Calculations on CaSc2S4 (Pnma) with DFT (r2SCAN) yield a gravimetric heat capacity at constant volume (298 K) of 0.613 J/(g K).
Calculations on Nb3SeS3 (P6_3/m) with DFT (r2SCAN) yield a (ρλ)_max (worst transport axis) of 143 ×10⁻¹⁶ Ω m².
With DFT (r2SCAN), we obtain for neutral antisite Hg on the Cd sublattice (HgCd) (site 4 of 4) in MgCd4Hg3S8 (P3m1) (48-atom cell, from the pure elements) a defect formation energy of 1.22 eV.
With r2SCAN+U+rVV10, we obtain for Ni(HSeO3)2·4H2O (C2/c) a largest on-site spin moment (sphere-integrated) of 1.72 μB.
Calculations on InBi2Se4 (Pbam) with AM05 yield a theoretical bandgap energy of 0.00 eV.
Calculations on SrPdZn (Pnma) with DFT (r2SCAN) yield a ρ (I ∥ a) at 300 K of 20 micro-ohm cm, an electrical resistivity along the b axis at 300 K of 12 micro-ohm cm and a c-axis resistivity at 300 K of 17 micro-ohm cm.
With DFT (r2SCAN), we obtain for CsLiAmO3 (Cmcm) a local magnetic moment on Am of 4.77 μB.
With vdW-DF2, we obtain for NaSrHgBi (F-43m) a min. optical phonon freq. at Γ (imag. as negative) of 43.41 1/cm.
With r2SCAN+rVV10, we obtain for Na2PaBr6 (P42/mnm) a distance between the nearest protactinium and bromine atoms of 2.81 Å and a distance between the nearest sodium and bromine atoms of 2.91 Å.
Calculations on Ga2Te5 (Cmc21) with r2SCAN+rVV10 yield a lattice thermal conductivity κ_a at 300 K from r2SCAN BTE calculations of 5.91 W/m·K, a κ_L along b at 300 K (r2SCAN, phonon BTE) of 1.44 W/m·K, a lattice thermal conductivity κ_L in the c direction at 300 K from the phonon BTE with the r2SCAN functional of 0.75 W/m·K, a r2SCAN BTE mean free path Λ_50 at 50% thermal conductivity accumulation at 300 K of 26.5 nm, a direction-averaged phonon thermal conductivity of the isotopically pure crystal at 300 K from the Boltzmann transport equation with r2SCAN of 2.74 W/m·K and a four-phonon contribution to the total scattering rate of heat-carrying phonons at 300 K (BTE, r2SCAN) of 10.0 %.
With DFT (r2SCAN), we obtain for CsInHfF6 (P312) an electron occupation of the 5p subshell per cesium atom of 6.0, an occupied Cs 5p band center relative to the valence band maximum of -6.55 eV, an electron occupation of the 5s subshell per indium atom of 1.9, an occupied In 5s band center relative to the valence band maximum of -0.87 eV, an electron occupation of the 5p subshell per indium atom of 0.3 and an occupied In 5p band center relative to the valence band maximum of -4.06 eV.
With hybrid DFT (HSE06), we obtain for AgGaGeSe4 (I-4) a theoretical bandgap energy of 2.29 eV. When AgGaGeSe4 (tetragonal) is measured, the band gap is 2.27 eV.
With r2SCAN+rVV10, we obtain for HgSbP (P3m1) (at 300 K) a lattice thermal conductivity along the a axis of 1.6 W/m·K, a b-axis lattice thermal conductivity of 1.6 W/m·K and a c-axis lattice thermal conductivity of 1.0 W/m·K.
Calculations on LiRhP (P4/nmm) with DFT (r2SCAN) yield a heat of formation of -0.80 eV per atom.
With MACE-MPA-0 (machine-learned potential), we obtain for cobalt mononitride (P6_3mc) a heat of formation of 0.13 eV per atom.
Calculations on K2NiS2 (Immm) with DFT (r2SCAN) yield a heat of formation of -1.03 eV per atom.
With DFT (r2SCAN), we obtain for barium disilicate (Pnma) an average frequency weighted by the Ba partial VDOS of 87 1/cm, an average frequency weighted by the Si partial VDOS of 592 1/cm and an average frequency weighted by the O partial VDOS of 501 1/cm.
With rVV10, we obtain for CH3Cl (Cmc2_1) (at 1.5 GPa) a min. optical phonon freq. at Γ (imag. as negative) of 97.26 1/cm.
Calculations on Cu2ZrTeSe2 (C2/m) with DFT (r2SCAN) yield an electron occupation of the 3d subshell per copper atom of 9.7, an occupied Cu 3d band center relative to the valence band maximum of -2.82 eV, an electron occupation of the 4d subshell per zirconium atom of 2.8, an occupied Zr 4d band center relative to the valence band maximum of -3.28 eV, an electron occupation of the 5s subshell per tellurium atom of 1.8 and an occupied Te 5s band center relative to the valence band maximum of -11.36 eV.
With DFT (r2SCAN), we obtain for Y2PtSe (Cmcm) a 400–700 nm absorption cross section per volume of a sphere in water in the small-particle limit of 18 μm²/μm³ and a 700–1350 nm absorption cross section per volume of a sphere in water in the small-particle limit of 13 μm²/μm³.
Calculations on Hf4Ge3C (Pm-3m) with MGGAC yield an electronic DOS in a window of about ±0.4 eV centered on the Fermi energy of 0.181 states/eV per atom.
Calculations on the (01-15) surface of Hf2Ru3Sb2 (R3m) (ending in Sb over Ru, from the bulk band edges) with hybrid DFT (HSE06) yield a valence band maximum below the vacuum level of 4.19 eV.
With PET-OMat-S (machine-learned potential), we obtain for InAl3P2As2 (Pmm2) a heat of formation of -0.46 eV per atom.
With DFT (r2SCAN), we obtain for Na3Ho3TeS8 (R-3m) a m_h* (ab plane) of 0.76 m_0 and a hole effective mass along c of 4.2 m_0.